## tetragonal Nb₂WCrC₂ [#99]
PBEsol results
density of states within about 0.2 eV of the Fermi energy: 0.534 states/eV per atom
G_Hill: 164.5 GPa
isotropic Young's modulus in the Voigt–Reuss–Hill (VRH) scheme: 415.6 GPa
c11: 489.5 GPa
c12: 219.0 GPa
c13: 170.8 GPa

## orthorhombic Sc₃Sb₂Se [#71], uniaxial strain ∥ [100]: -2.4%
vdW-DF-cx results
density of states within about 0.2 eV of the Fermi energy: 0.387 states/eV per atom

## orthorhombic NbNiAl₂ [#59]
r2SCAN results
density of states within about 0.2 eV of the Fermi energy: 0.542 states/eV per atom

## Ni7Mg [Fm-3m], -1% biaxial strain in the (001) plane
WC results
density of states within about 0.2 eV of the Fermi energy: 1.226 states/eV per atom
spin polarisation near the Fermi level: -64.62 %
maximum site-projected spin moment: 0.502 μB

## tetragonal BaLaBi(100) [#139], d_slab = 7.4 Å
PBEsol results
density of states within about 0.2 eV of the Fermi energy: 1.234 states/eV per atom

## tetragonal LaMnPdSb₂ [#129]
LDA results
density of states within about 0.2 eV of the Fermi energy: 0.715 states/eV per atom
spin polarisation near the Fermi level: -41.73 %
maximum site-projected spin moment: 2.954 μB

## tetragonal ordered InAs₀.₅Sb₀.₅(100) [#129], d_slab = 8.5 Å
r2SCAN results
remark: doubtful
density of states within about 0.2 eV of the Fermi energy: 0.346 states/eV per atom

## orthorhombic Ge₂C₃ [#44], keeping the Si₂C₃ lattice
rev-vdW-DF2 results
density of states within about 0.2 eV of the Fermi energy: 0.171 states/eV per atom

## monoclinic Ca₂Mg₃Pd₂ [#12], +1% isotropic strain within the (001) plane
vdW-DF-C09 results
density of states within about 0.2 eV of the Fermi energy: 0.502 states/eV per atom

## hexagonal CaInSn [#194]
HSE06 results
density of states within about 0.2 eV of the Fermi energy: 0.305 states/eV per atom

## tetragonal PtNi₂Ga [#119], 7.5 GPa
MS1 results
density of states within about 0.2 eV of the Fermi energy: 1.266 states/eV per atom
mean Fermi velocity ⟨vF⟩: 2.233 10⁵ m/s

## orthorhombic Ni₂CuSn [#38], keeping the Ni₂AgSn lattice
vdW-DF-cx results
density of states within about 0.2 eV of the Fermi energy: 0.742 states/eV per atom